Ti4Al5 (I4/mmm, no. 139) | r²SCAN | volume of the unit cell: 288.8 Å³ | number of formula units Z: 2 | volume per atom: 16.05 Å³
Ca3Sn2O7 (Cmc2_1, no. 36) | r2SCANh | unit cell volume: 620.6 Å³ | number of formula units Z: 4
Cd2HgZn2Se4S (Cm, no. 8) | PBEsol | unit cell volume (20 atoms): 515.0 Å³
MgTiCuZn (F-43m, no. 216) | WC | volume of the unit cell: 235.1 Å³ | number of atoms in the cell: 16
Ca4Fe3TaO12 (P-1) | r2SCAN+U | cell volume (Z = 1): 224.6 Å³
AgAl3O5 (P-6m2, no. 187) | r²SCAN | volume of the conventional unit cell: 90.27 Å³ | number of formula units Z: 1 | volume per atom: 10.03 Å³
Ba3La2Sb4 (P2_1/c, no. 14) | r²SCAN | volume of the conventional unit cell: 1380 Å³ | number of atoms in the cell: 36
CsGaSe3 (P2_1/c, no. 14) | PBE | cell volume: 716.8 Å³ | number of atoms in the cell: 20
CaPdO3 (Cmcm, no. 63) | PBEsol | unit cell volume (20 atoms): 221.2 Å³ | volume per atom: 11.06 Å³
B2 YZn (Pm-3m, no. 221) | SevenNet-0 (machine-learned potential) | cell volume: 45.94 Å³ | number of formula units Z: 1 | volume per atom: 22.97 Å³
NaCeP2Se6 (P21/c) | vdW-DF3-opt2 | unit cell volume: 1000 Å³ | number of atoms in the cell: 40 | volume per atom: 25.00 Å³
WC-type molybdenum phosphide | PBEsol | unit cell volume: 28.33 Å³ | number of atoms in the cell: 2
Ag2MnSiSSe3 (Cm) | r²SCAN | conventional cell volume (16 atoms): 382.1 Å³
AlB2-type NbB2 (P6/mmm) | PBE | unit-cell volume (3 atoms): 27.99 Å³
Ta3Mn3Ir3AlTl2 (Imm2) | HSE06 | cell volume: 365.0 Å³ | number of formula units Z: 2
NaNbS2 (P-6m2, no. 187) | MS2 | unit cell volume (4 atoms): 71.51 Å³ | volume per atom: 17.88 Å³